Simulation summary

crystal & symmetry & method & volume scaling exponent of the magnetic moment & modulus of hydrostatic compression [GPa] \\
\hline
ScMn2Ga5 & I4/mmm & r²SCAN & 0.87 & 87.2 \\
LaCo$_{2}$SnSb & P4/nmm, #129 & r²SCAN & 5.21 & 101 \\
Ca$_{3}$Fe$_{2}$Cu$_{2}$As$_{4}$ & P2/c, #13 & r²SCAN & 0.34 & 69.7 \\
Fe$_{4}$Zn$_{5}$ & I4/mmm, #139 & r²SCAN & 0.58 & 124 \\
Ni$_{3}$Cu$_{2}$ & R-3m, #166 & r²SCAN & 2.47 & 190 \\
CuRh2O4 & I41/amd & r²SCAN & -0.01 & 163 \\
Co$_{2}$PdPt$_{9}$ & P4/mmm, #123 & r²SCAN & 0.57 & 245 \\
VPdPtAu & P4mm & r²SCAN & 2.15 & 177 \\